## tetragonal PuOSe [P4/nmm]
r²SCAN results
occupation n_4p per Se atom: 4.3
normalized first moment of the occupied Se 4p projected density of states about the VBM: -2.27 eV

## CrFe4Ga [Imma]
r²SCAN results
occupation n_4p per Ga atom: 2.8
band center ε_4p − EF of occupied Ga states: -3.87 eV

## AgCuPtF6 [P42nm]
r²SCAN+U results
occupation n_4d per Ag atom: 9.9
normalized first moment of the occupied Ag 4d projected density of states about the VBM: -1.31 eV
occupation n_3d per Cu atom: 9.8
normalized first moment of the occupied Cu 3d projected density of states about the VBM: -0.60 eV
occupation n_5d per Pt atom: 7.5
normalized first moment of the occupied Pt 5d projected density of states about the VBM: -4.15 eV

## Bi2MnCrO6 [P1]
r²SCAN+U results
occupation n_6s per Bi atom: 1.8
normalized first moment of the occupied Bi 6s projected density of states about the VBM: -9.16 eV
occupation n_6p per Bi atom: 1.3
normalized first moment of the occupied Bi 6p projected density of states about the VBM: -4.48 eV
occupation n_3d per Mn atom: 4.9
normalized first moment of the occupied Mn 3d projected density of states about the VBM: -4.06 eV

## monoclinic Ba3In3Sn [C2/m]
r²SCAN results
occupation n_5s per Sn atom: 1.4
band center ε_5s − EF of occupied Sn states: -7.34 eV
occupation n_5p per Sn atom: 3.2
band center ε_5p − EF of occupied Sn states: -2.38 eV

## tetragonal Tl2GeI2Cl2 [I4/mmm]
r²SCAN+rVV10 results
occupation n_5p per I atom: 5.2
normalized first moment of the occupied I 5p projected density of states about the VBM: -2.30 eV
occupation n_3p per Cl atom: 5.4
normalized first moment of the occupied Cl 3p projected density of states about the VBM: -3.98 eV

## orthorhombic Zr2Pt3Al5 [Cmc2_1]
r²SCAN results
occupation n_4d per Zr atom: 3.0
band center ε_4d − EF of occupied Zr states: -2.33 eV
occupation n_5d per Pt atom: 9.0
band center ε_5d − EF of occupied Pt states: -4.34 eV
occupation n_3p per Al atom: 2.2
band center ε_3p − EF of occupied Al states: -3.57 eV

## monoclinic Na2Tl2MnO6 [C2/m]
r²SCAN results
occupation n_6s per Tl atom: 0.8
normalized first moment of the occupied Tl 6s projected density of states about the VBM: -5.23 eV
occupation n_6p per Tl atom: 0.7
normalized first moment of the occupied Tl 6p projected density of states about the VBM: -3.03 eV
occupation n_3d per Mn atom: 4.8
normalized first moment of the occupied Mn 3d projected density of states about the VBM: -2.95 eV

## tetragonal Y2ScPd2 [P4/mbm]
r²SCAN results
occupation n_4d per Y atom: 2.0
band center ε_4d − EF of occupied Y states: -2.22 eV
occupation n_3d per Sc atom: 1.7
band center ε_3d − EF of occupied Sc states: -1.54 eV
occupation n_4d per Pd atom: 9.3
band center ε_4d − EF of occupied Pd states: -3.69 eV

## triclinic Ag5Zn2In2 [P-1]
r²SCAN results
occupation n_5p per In atom: 2.6
band center ε_5p − EF of occupied In states: -3.86 eV

## tetragonal Y2Ag3 [I4/mmm]
r²SCAN results
occupation n_4d per Y atom: 2.2
band center ε_4d − EF of occupied Y states: -2.01 eV
occupation n_4d per Ag atom: 9.7
band center ε_4d − EF of occupied Ag states: -5.18 eV

## Ba2GdPaO6 [Fm-3m]
r²SCAN results
occupation n_5p per Ba atom: 5.9
normalized first moment of the occupied Ba 5p projected density of states about the VBM: -12.02 eV
occupation n_5d per Gd atom: 1.3
normalized first moment of the occupied Gd 5d projected density of states about the VBM: -2.64 eV
occupation n_4f per Gd atom: 7.1
normalized first moment of the occupied Gd 4f projected density of states about the VBM: -1.87 eV